Calculated properties

PbMgZnN2 (P2/c)
functional: MACE-MPA-0 (machine-learned potential)
unit cell volume (Z = 4): 295.7 Å³

Cs2Li2PaTe4 (C2/m)
functional: r2SCAN+rVV10
cell volume: 642.4 Å³
number of atoms in the cell: 18